First-principles data

NbCr2C2 [P-3m1] by r2SCAN meta-GGA -> E_form -0.25 eV atom⁻¹
Au1 Fe1 [P4/nmm] by HSE06 hybrid DFT -> E_form -0.03 eV atom⁻¹